DFT results

MnRbAtO6 (No. 149); r2SCAN meta-GGA; me* in the ab plane 1.2 m₀; electron effective mass along the c axis 5.5 m₀
HfSc2MgS6 (No. 146); r2SCAN meta-GGA; me* in the ab plane 1.1 m₀; electron effective mass along the c axis 3.1 m₀
Pb2MoO5 (C2/m); r2SCAN meta-GGA; conduction-band effective mass at 7° from the normal to the (001) plane 0.69 m₀; effective electron mass in the b direction 1.4 m₀; electron mass 7° off the a-axis 1.8 m₀
CsC4O3N2H4I (No. 2); r2SCAN meta-GGA; electron effective mass along a direction 3° from [001] 15 m₀; effective mass of electrons (3° from the normal to the a–c plane) 20 m₀
Ag4TiTe4 (I-42m); r2SCAN+rVV10; me* in the ab plane 1.9 m₀; electron effective mass along the c axis 1.2 m₀
ScCs2Br5 (No. 107); r2SCAN+rVV10; me* in the ab plane 3.5 m₀
Ir2NbYSb2 (No. 31); r2SCAN meta-GGA; electron effective mass along the c axis 0.51 m₀; electron m* (∥ a) 0.74 m₀; effective electron mass in the b direction 1.5 m₀
IrBiAs (P21/c); r2SCAN meta-GGA; effective electron mass in the b direction 0.17 m₀; electron mass 10° off the [10−1] direction 0.43 m₀; electron mass 10° off the [101] direction 1.1 m₀
Zn3Co2Fe12O24 (Imm2); r2SCAN+U; electron m* (∥ a) 2.9 m₀
MnSiF6·6H2O (No. 147); r2SCAN+U+rVV10; me* in the ab plane 0.57 m₀; electron effective mass along the c axis 0.56 m₀
Al2RaSb2O7 (No. 155); r2SCAN meta-GGA; me* in the ab plane 0.62 m₀; electron effective mass along the c axis 23 m₀
C7H7Cl5Ru (No. 2); r2SCAN+rVV10; electron effective mass at 9° from the b axis 7.3 m₀; electron effective mass at 13° from the normal to the bc plane 16 m₀
Mn2SmO5 mullite; r2SCAN+U; electron effective mass along the c axis 2.0 m₀; electron m* (∥ a) 26 m₀; effective electron mass in the b direction 33 m₀
CuCsF5 (No. 71); r2SCAN meta-GGA; electron m* (∥ a) 0.28 m₀; electron effective mass along the c axis 16 m₀; effective electron mass in the b direction 26 m₀
TbNaSi2O6 (No. 2); r2SCAN meta-GGA; electron mass 21° off the [1−1−1] direction 0.55 m₀; electron mass 16° off the [11−1] direction 0.56 m₀; electron mass 25° off the [101] direction 0.58 m₀
PuSmN2Br (No. 11); r2SCAN meta-GGA; effective electron mass in the b direction 6.8 m₀; electron effective mass along the c axis 10 m₀